First-principles data

r2SCAN run on BiAuOS (space group P21) finished: energy above the convex hull = 83 meV per atom, cohesive energy per atom = 3.51 eV atom⁻¹, ρ = 8.76 g cm⁻³, SOC-corrected formation energy = -0.517 eV atom⁻¹
r2SCAN+U run on PbV2O7 (space group P-31c) finished: shear modulus = 21 GPa, Young's modulus = 50 GPa
r2SCAN+U run on NiPdO3 (space group R-3) finished: net magnetic moment μ = 0.00 μ_B/atom
LDA run on ordered AgGaSe0.25S0.25Te1.5 (space group Pm), using the In4Ga4SeSTe6 cell parameters finished: electronic DOS in a window of about ±0.4 eV centered on the Fermi energy = 0.321 states/eV per atom
r2SCAN run on NbV2Se4 (space group C2/m) finished: shear modulus = 50.5 GPa, Young's modulus = 123 GPa, Poisson's ratio = 0.22, ρ = 6.00 g cm⁻³, bulk modulus = 71.3 GPa, Ranganathan–Ostoja-Starzewski anisotropy index = 0.30
r2SCAN run on Mn2Fe3Al4 (space group P1) finished: ρ = 5.40 g cm⁻³, formation energy with respect to competing phases = 43 meV per atom, cohesive energy per atom = 4.10 eV atom⁻¹, N(EF) = 0.57 per eV per atom
r2SCAN+rVV10 shifted to the HSE06 gap run on C12H17ClN3O6 (space group Fdd2) finished: long-wavelength limit of the optical refractive index n∞ = 1.73, high-frequency relative permittivity = 2.99, RI at 589 nm = 2.02, long-wavelength birefringence = 0.140, 589 nm birefringence = 0.446, direct absorption edge (α = 1 μm⁻¹) = 2.14 eV
r2SCAN run on ScHf2Co3 (space group P4/mmm) finished: size of the spin moment per scandium atom with spin-orbit interaction included = 0.27 μB, size of the spin moment per hafnium atom with spin-orbit interaction included = 0.22 μB, size of the spin moment per cobalt atom with spin-orbit interaction included = 1.30 μB, net spin moment μS from a spin-orbit calculation = 2.12 μB per formula unit
r2SCAN run on Y3Ga5SiO14 (space group P3) finished: ωLO,max = 969 cm-1
LAK run on RbICl6 (space group R-3m) finished: 50th-percentile optical transition energy = 4.243 eV
r2SCAN run on Ba2YO3Cl (space group P4/nmm) finished: energy above the convex hull = 0.0 meV per atom, cohesive energy per atom = 5.83 eV atom⁻¹, ρ = 5.17 g cm⁻³
r2SCAN run on 4H-aluminum nitride (space group P6_3mc) finished: highest linear electro-optical (Pockels) coefficient = 1.74 pm/V, largest EO figure of merit n³r = 15.5 pm/V, maximum electro-optic figure of merit n³r/ε (ε along the field) = 1.82 pm/V